First-principles data

crystal; space group; theory; volume of the unit cell (hexagonal axes) [Å³]; number of formula units Z; volume per atom [Å³]
Si5O(PO4)6; No. 148; HSE; 1307; 3; 12.10